Computed values

| Crystal | Symmetry | Theory | ΔH<sub>f</sub> [eV/atom] |
|---|---|---|---|
| ordered Zr<sub>0.5</sub>Ti<sub>1.5</sub>C | P-3m1 | DFT-r2SCAN | -0.67 |